According to r2SCAN with spin–orbit coupling, negative charge carriers (e⁻) in BaSi2O2N2 (Pbcn, #60) has a thermopower at 300 K for a doping level of 1e+18 cm⁻³ of -527 uV/K, a thermopower at 300 K for a doping level of 1e+19 cm⁻³ of -330 uV/K, a thermopower at 300 K for a doping level of 1e+20 cm⁻³ of -139 uV/K and a thermopower at 300 K for a doping level of 1e+21 cm⁻³ of -19 uV/K.